Simulation summary

rhombohedral HgSbAs (R3m)
functional: r2SCAN+rVV10
magnetic moment: 0.00 μB/formula unit

CoF3 (C2)
functional: r2SCAN+U
magnetic moment per formula unit: 0.8 μB

SrMoFeP2 (I-4m2)
functional: HSE06 hybrid DFT
remark: another spin order may be lower
net moment per formula unit: 2.62 μB

monoclinic Li2AgAuS2 (C2/c)
functional: DFT (PBEsol)
magnetic moment per formula unit: 0.00 μB

orthorhombic gadolinium sesquitelluride (Pnma)
functional: r2SCAN meta-GGA
remark: the magnetic order is undecided
magnetic moment: 0.00 μB/formula unit

triclinic Sr4Cr3O9 (P1)
functional: r2SCAN+U
magnetic moment: 0.00 μB per formula unit

tetragonal CaTiPd2Bi2 (I-42d)
functional: r2SCAN meta-GGA
net moment: 0.00 μB/formula unit

triclinic SrSi2B2O8 (P-1)
functional: r2SCAN+rVV10
total magnetic moment: 0.00 μB/formula unit

rhombohedral calcium carbodiimide (R-3m)
functional: optB86b-vdW
net magnetic moment per f.u.: 0.00 μB

tetragonal CaFeNiAs2 (I-4m2)
functional: WC
remark: not the ground state
magnetic moment per formula unit: 2.11 μB

tetragonal Hf2GeO6 (P4_2/mnm)
functional: HSE06 hybrid DFT
magnetic moment: 0.00 μB per formula unit

tetragonal Tl2HgSnTe4 (I-42m)
functional: DFT (PBEsol)
net moment per formula unit: 0.00 μB

monoclinic Sr2MnTeO6 (P2_1/c)
functional: r2SCAN meta-GGA
total spin moment per formula unit: 0.00 μB

rhombohedral InGaO3 (R3c)
functional: r2SCAN meta-GGA
magnetic moment per formula unit: 0.00 μB

hexagonal CoReN2 (P6_3/mmc)
functional: r2SCAN meta-GGA
total spin moment: 0.00 μB/formula unit

Gd2Mo2C3 (C2/m)
functional: r2SCAN meta-GGA
net magnetic moment: 0.00 μB per formula unit

tetragonal iron(IV) chloride (I-42m)
functional: HSE06+D3(BJ)
total magnetic moment per formula unit: 4.0 μB

orthorhombic PrBeN (Cmcm)
functional: r2SCAN meta-GGA
remark: 4f moments left out
total magnetic moment per formula unit: 0.00 μB

hexagonal ErGaO3 (P6_3cm)
functional: HSE06 hybrid DFT
remark: 4f moments left out
magnetic moment: 0.00 μB per formula unit

orthorhombic Co2Pd3Ni3 (Pmmm)
functional: GAM
remark: another spin order may be lower
magnetic moment: 7.25 μB/formula unit

orthorhombic Mn3WFe2B4 (Amm2)
functional: DFT (PBEsol)
remark: another spin order may be lower
net magnetic moment: 8.14 μB/formula unit

MnVF6 (R-3)
functional: r2SCAN+U
net moment per formula unit: 0.00 μB

Sc5SiSe5 (C2/m)
functional: r2SCAN+rVV10
total magnetic moment: 0.00 μB per formula unit

Al2SiO5 (Cmcm)
functional: r2SCAN meta-GGA
magnetic moment: 0.00 μB/formula unit